Computed values

LaYCuZn (F-43m) / AM05 / unit-cell volume (Z = 4): 359.2 Å³